{"compound": "Sr2CoZnO2Se2", "space_group": "P3m1, #156", "method": "PBE0", "remark": "other calculations of this phase find no net moment", "total magnetic moment [μB/formula unit]": 3.00}
{"compound": "TaCo2In", "space_group": "Fm-3m", "method": "mBEEF", "magnetic moment [μB per formula unit]": 2.00}
{"compound": "V2SnSb3", "space_group": "Cmcm, #63", "method": "r2SCAN", "magnetic moment [μB per formula unit]": 0.00}
{"compound": "KBiO2", "space_group": "C2/c", "method": "r2SCAN", "magnetic moment [μB/formula unit]": 0.00}
{"compound": "Cr2O3", "space_group": "Pn-3m, #224", "method": "r2SCAN+U", "net moment per formula unit [μB]": 0.00}
{"compound": "NdAg2Zn2(AsO4)3", "space_group": "I4_1/acd, #142", "method": "r2SCAN", "remark": "4f moments left out", "magnetic moment per formula unit [μB]": 0.00}
{"compound": "Re2FeB6", "space_group": "P6_3/mmc, #194", "method": "r2SCAN", "remark": "the magnetic order is undecided", "total magnetic moment [μB per formula unit]": 0.77}
{"compound": "BaAu3GaS4", "space_group": "Pbca, #61", "method": "r2SCAN", "magnetic moment per formula unit [μB]": 0.00}
{"compound": "Sc3Co2RhPt6", "space_group": "C2/m, #12", "method": "SOGGA11", "remark": "another spin order may be lower", "magnetic moment per formula unit [μB]": 3.86}
{"compound": "Fe2O3·5H2O", "space_group": "C2", "method": "r2SCAN+U+rVV10", "total spin moment [μB/formula unit]": 0.00}
{"compound": "CuNi3O6", "space_group": "Cmmm, #65", "method": "r2SCAN", "net moment [μB/formula unit]": 0.97}
{"compound": "β-NaFeO2-type LiGaSe2", "method": "r2SCAN", "total magnetic moment [μB/formula unit]": 0.00}
{"compound": "spinel Ni2CoO4", "space_group": "Fd-3m, #227", "method": "r2SCAN", "total spin moment [μB/formula unit]": 1.00}
{"compound": "Nb5MoC6", "space_group": "Pmma, #51", "method": "r2SCAN", "magnetic moment [μB/formula unit]": 0.00}
{"compound": "La5S7", "space_group": "C2/m, #12", "method": "r2SCAN", "total magnetic moment [μB per formula unit]": 0.00}
{"compound": "CuPSe3", "space_group": "P-31m, #162", "method": "r2SCAN", "remark": "the magnetic order is undecided", "net moment [μB/formula unit]": 0.21}
{"compound": "LiHoW2O8", "space_group": "P2/c", "method": "r2SCAN", "remark": "4f moments left out", "magnetic moment per formula unit [μB]": 0.00}
{"compound": "CsBa3Nb4O13", "space_group": "P4/mmm", "method": "r2SCAN", "net moment per formula unit [μB]": 0.00}
{"compound": "full-Heusler TiMn2Ge", "method": "PBEsol", "magnetic moment [μB/formula unit]": 1.95}
{"compound": "Th2Sb2TeSe", "space_group": "P4mm, #99", "method": "r2SCAN+rVV10", "magnetic moment [μB per formula unit]": 0.00}
{"compound": "GaCrTe3", "space_group": "R3m, #160", "method": "r2SCAN+rVV10", "remark": "the magnetic order is undecided", "magnetic moment [μB/formula unit]": 0.00}
{"compound": "YIn3S6", "space_group": "P2_1/m, #11", "method": "r2SCAN", "magnetic moment [μB/formula unit]": 0.00}
{"compound": "Mo4CoPtNi2", "space_group": "P4/mmm", "method": "PBE+rVV10L", "remark": "another spin order may be lower", "total moment μ_tot [μB per formula unit]": 1.40}
{"compound": "Cs3Cu2Br5", "space_group": "Cmcm, #63", "method": "r2SCAN+rVV10", "total spin moment [μB per formula unit]": 0.00}
{"compound": "Ru2VSi", "space_group": "P4/mmm, #123", "method": "r2SCAN", "total spin moment [μB/formula unit]": 0.00}
{"compound": "Ni14GaAs", "space_group": "P4/mmm, #123", "method": "r2SCAN", "remark": "the magnetic order is undecided", "net magnetic moment per f.u. [Bohr magnetons]": 8.04}
{"compound": "K2PtC2", "space_group": "P-3m1, #164", "method": "rev-vdW-DF2", "net magnetic moment per f.u. [Bohr magnetons]": 0.00}
{"compound": "KBaBe4As4", "space_group": "P4/mmm", "method": "PBE", "total magnetic moment [μB/formula unit]": 0.00}
{"compound": "MnSb2O6", "space_group": "P-31m, #162", "method": "r2SCAN", "remark": "other calculations of this phase find no net moment", "total spin moment [μB/formula unit]": 5.00}
{"compound": "BaSbO3", "space_group": "P-1, #2", "method": "r2SCAN", "total magnetic moment [μB/formula unit]": 0.00}
{"compound": "MgZn2P2", "space_group": "I4_1/acd, #142", "method": "HSEsol", "magnetic moment [μB per formula unit]": 0.00}
{"compound": "CsK2RhO2", "space_group": "I4/mmm, #139", "method": "mBJ", "remark": "another spin order may be lower", "magnetic moment per formula unit [μB]": 2.00}